Computed values

Calculations on TiF4 [No. 15] with r²SCAN with spin–orbit coupling yield a r2SCAN gap with SOC of 5.61 eV. Calculations on TaRb3Cl2F6 [No. 12] with r²SCAN with spin–orbit coupling yield a r2SCAN gap with SOC of 3.84 eV. With r²SCAN with spin–orbit coupling, we obtain for PdK2Br6 [No. 225] a r2SCAN gap with SOC of 0.44 eV. With r²SCAN with spin–orbit coupling, we obtain for C7H3NF2 [No. 2] a r2SCAN gap with SOC of 3.70 eV.